First-principles data

vacancy-ordered double perovskite Rb$_{2}$HfCl$_{6}$ | DFT (PBEsol) | cell volume (36 atoms) 1022 Å³ | volume per atom 28.38 Å³
TiAl$_{5}$ (Amm2) | DFT (PBEsol) | unit-cell volume (Z = 2) 191.7 Å³ | volume per atom 15.98 Å³
Ca$_{4}$P$_{2}$Te (Fd$\bar{3}$m) | r²SCAN+rVV10 | unit cell volume (Z = 8) 1855 Å³
CsCl-type RhIn (Pm$\bar{3}$m) | DFT (PBEsol) | volume of the unit cell 32.47 Å³ | number of atoms in the cell 2
Zn2SnGeO6 (R3) | DFT-LDA | unit cell volume (hexagonal axes) 310.6 Å³ | number of formula units Z 3
B1 PbTe | optB88-vdW | cell volume (8 atoms) 286.2 Å³
KAu$_{3}$S$_{2}$ (P$\bar{3}$m1) | HSE06 hybrid DFT | cell volume V (Z = 1) 177.3 Å³ | volume per atom 29.55 Å³
Zr$_{2}$MoIn (Fm$\bar{3}$m) | r2SCAN meta-GGA | unit-cell volume (Z = 4) 325.3 Å³
ZnAl$_{2}$SiP$_{4}$ (I$\bar{4}$2m) | r2SCAN meta-GGA | volume of the unit cell 316.0 Å³ | number of atoms in the cell 16
K$_{2}$MnI$_{5}$Br (I4mm) | DFT (PBEsol) | unit cell volume (Z = 2) 638.9 Å³
AlVNb$_{2}$O$_{8}$ (Cm) | r2SCAN meta-GGA | unit-cell volume 294.2 Å³ | number of atoms in the cell 24
CdGa$_{4}$P$_{4}$Se (R3m) | PET-MAD-S 1.6 (machine-learned potential) | unit cell volume (hexagonal axes, Z = 3) 648.8 Å³
Sc$_{2}$Nb$_{3}$Ge$_{3}$ (Amm2) | r2SCAN meta-GGA | unit cell volume (Z = 4) 575.0 Å³
C$_{14}$H$_{14}$ClN (P$\bar{1}$) | r²SCAN+rVV10 | unit cell volume 538.2 Å³ | number of formula units Z 2
Zr$_{3}$Ta$_{5}$N$_{6}$ (C2/m) | PET-OMat-S (machine-learned potential) | cell volume (28 atoms) 354.9 Å³
YTeF (P4/nmm) | r2SCAN meta-GGA | cell volume V 138.5 Å³ | number of atoms in the cell 6